First-principles data

Compound; Symmetry; System; Method; Remark; Result
AgCrSe₂; P6₃/mmc; -; r2SCAN; -; "electric field gradient Vzz at Ag -19.2 ×10²¹ V/m²; EFG asymmetry (Ag) 0.00; electric field gradient Vzz at Cr 1.20 ×10²¹ V/m²; EFG asymmetry (Cr) 0.00; magnitude of the Cr quadrupole coupling constant 4.35 MHz; highest ν_NQR(Cr) 2.17 MHz"
Al₇BN₈; Cm; -; r2SCAN; -; static k value 9.3
Ca₃Ag₂Al₇; R-3m; -; r2SCAN; metallic, and in good metals electrons carry most of the heat; "Wiedemann–Franz electronic thermal conductivity at room temperature 43 W/(m K); B/G 1.49; vl 6.05 km/s; transverse sound velocity 3.60 km/s; average sound velocity 3.99 km/s; Debye temperature θD 436 K; minimum lattice contribution to the thermal conductivity 0.99 W/(m K)"
amorphous B₇₃N₂₇ (at.%, mass density 2.450 g cm⁻³); -; -; r2SCAN+rVV10; a learned potential made the glass; "harmonic lattice specific heat CV at 500 K 1.50 J g⁻¹ K⁻¹; harmonic lattice specific heat CV at 600 K 1.65 J g⁻¹ K⁻¹"
cubic BaZrO₃(100) with a 413 MAX phase AlTi₄N₃(0001) overlayer; -; -; r2SCAN+rVV10; this method failed a lab check: work of separation; ideal work of separation (W_sep) 1.90 J/m^2
ordered Ba₀.₅Sr₀.₅AgAs; P-3m1; -; HSE06 + SOC; -; "relaxation-time-normalized electrical conductivity of the undoped crystal at room temperature 2.4e-05 ×10¹⁸ per Ω m s; relaxation-time-normalized electrical conductivity of the undoped crystal at 600 K 0.015 ×10¹⁸ per Ω m s; relaxation-time-normalized electrical conductivity of the undoped crystal at 900 K 0.21 ×10¹⁸ per Ω m s"
SrAgIn₅; P4/mmm; -; r2SCAN; -; average volume per atom 26.3 Å^3/atom
ordered Hg₀.₅Zn₀.₅Te; P-4m2; missing mercury atom; HSE06; -; "trap level Et − Ev (0/-2) 0.27 eV; trap depth Ec − Et (0/-2) 0.70 eV"
Zr4Ag; C2/m; -; r2SCAN; -; average volume per atom 22.0 Å^3/atom
SrAu₄; I4/mmm; -; r2SCAN; -; Fermi-level density of states 0.26 per eV per atom
Bi₂SeSI₂; Pm; -; r2SCAN shifted to the HSE06 gap + SOC; -; "n (λ = 589 nm, E at 33° to c) 3.38; index of refraction at 30° to the a-axis for a wavelength of 589 nm 3.53; refractive index n along [010] at λ = 589 nm 3.72"
LaPd₆Sn₄; P-6m2; Mössbauer hyperfine parameters of 119Sn; r2SCAN; -; average Mössbauer isomer shift (IS) referenced to CaSnO₃ or SnO₂ 1.73 mm/s
C₃₀H₂₂N₂O₂S₄; P-1; -; r2SCAN+rVV10; -; "magnitude of the N quadrupole coupling constant 3.12 MHz; highest ν_NQR(N) 2.36 MHz"
MoAl; Fd-3m; -; EAM (force field); -; lowest optical-branch frequency at the BZ center (negative for an imaginary mode) 159.4 cm^-1
NaCa3RuO6; R-3c; at 600 K; r2SCAN; -; "lattice thermal conductivity κL 2.6 W/(m K); isotope-pure lattice thermal conductivity (LTC) 2.6 W/(m K); lattice thermal conductivity at a grain size of 100 nm 2.3 W/(m K); thermal diffusivity due to phonons 0.82 mm²/s; CV 3.15 MJ/(m³ K); mode-heat-capacity-weighted average anharmonic linewidth as a percentage of frequency 4.7"
BaSb₂Te₄; Cmcm; -; r2SCAN+rVV10 shifted to the HSE06 gap; -; "zero-frequency electronic refractive index 4.88; high-frequency dielectric constant ε∞ 23.8; index of refraction at 589 nm 4.94; birefringence in the long-wavelength limit 0.903; optical birefringence at 589 nm 2.292; photon energy at which the direct absorption coefficient reaches 1 μm⁻¹ 0.58 eV"